First-principles data

compound	space group	functional	result
TaTiSi (tantalum titanium silicide)	No. 139	GGA-PBEsol	cell volume V 183.4 Å³; number of formula units Z 4
Sr-Ca-Zn compound SrCa3Zn2	No. 123	r²SCAN	cell volume V 192.1 Å³; number of formula units Z 1
MgRuP2 (magnesium ruthenium phosphide)	No. 160	GGA-PBE	cell volume V (hexagonal axes) 250.2 Å³; number of formula units Z 3
HfZrTi2O8 (hafnium zirconium titanium oxide)	No. 38	GGA-PBEsol	cell volume V 247.7 Å³; number of formula units Z 2
RhTeBr	Pnma	r²SCAN	cell volume V (Z = 4) 299.2 Å³; volume per atom 24.93 Å³
RbLi2F3 (rubidium lithium fluoride)	No. 139	r2SCAN-L	cell volume V 144.0 Å³; number of atoms in the cell 12; volume per atom 12.00 Å³
Th2AsON	P3m1	r²SCAN	cell volume V (5 atoms) 99.75 Å³
Ge2Nb9S6	No. 189	r²SCAN	cell volume V 315.5 Å³; number of atoms in the cell 17
Sr3VPO8	No. 160	GGA-PBEsol	cell volume V (hexagonal axes, 39 atoms) 515.8 Å³; volume per atom 13.23 Å³
Hf2TiTaN (hafnium titanium tantalum nitride)	No. 123	SevenNet-0 (machine-learned potential)	cell volume V (Z = 1) 86.45 Å³; volume per atom 17.29 Å³
V-Cu-Ga compound V2CuGa	No. 11	PET-OMat-S (machine-learned potential)	cell volume V (Z = 2) 108.0 Å³
Ta-Ru compound TaRu3	No. 139	r²SCAN	cell volume V (Z = 2) 116.9 Å³